Compound & Method & Calculated min. direct gap [eV] & Calculated fundamental gap including spin–orbit effects [eV] \\
\hline
double perovskite WMnCa$_2$O$_6$ & HSE06 & 3.07 & 2.98 \\